DFT results

When a neutral Cd vacancy (site 2 of 2) in rhombohedral CdSbO$_{3}$ (R3) (30-atom cell) is calculated with r2SCAN, the mean outward shift of the defect site's first shell of neighbours is 0.151 Å and the largest shift of a host atom is 0.400 Å. When a neutral Sb-on-Al antisite (site 3 of 6) in Al6AsSb5 (Cm) (48-atom cell) is calculated with HSE06, the mean outward shift of the defect site's first shell of neighbours is 0.257 Å and the largest shift of a host atom is 0.330 Å.